formula; space group; system; functional; remark; result
Ni₂CoHoB₂; Cmmm, no. 65; -; LDA; 4f moments left out; magnetic moment 0.00 μB/atom
Pm-3m TmTl(100) on Pnma SrSnO3(010); -; -; r2SCAN+rVV10 with HSE06 band edges; "this method failed a lab check: a barrier's change between two metals on one substrate; 4f levels left out"; hole Schottky barrier 3.73 eV
tetragonal Y₂Ge₂O₇(001) with a cubic LaPd₃(100) overlayer; -; -; r2SCAN+rVV10; -; shortest interfacial contact distance 2.21 Å
Ru₂DySiC; Cmcm, no. 63; -; r2SCAN; metallic, and in good metals electrons carry most of the heat; "Pugh's ratio B/G 2.35; longitudinal wave speed cL 5.86 km/s; sound velocity vT (shear mode) 3.05 km/s; average sound velocity 3.42 km/s; Debye temp. 413 K; κ_min 1.1 W/(m K)"
CuLa₄O₇; C2/m, no. 12; -; r2SCAN; -; mean Cu spin magnetic moment including the spin polarization it induces 0.54 Bohr magnetons
Zr3Ir2PdAl3; P-62m; -; PBEsol; without LO-TO splitting; highest Γ-point phonon frequency 332 1/cm
hexagonal La₂O₃; P3̄m1, no. 164; N–Si complex (N_O–Si_La); PBE0; -; "pair binding energy for N_O′ + Si_La• → (N_O–Si_La)× (> 0 is attractive) 0.58 eV; pair binding energy for N_O′ + Si_La′ → (N_O–Si_La)′′ (> 0 is attractive) 0.39 eV"
CrPb₂O₅; C2/m, no. 12; -; r2SCAN; -; "C44 3.0 GPa; C55 26.2 GPa; C66 11.8 GPa; C15 4.1 GPa; C25 4.1 GPa; C35 -15.2 GPa"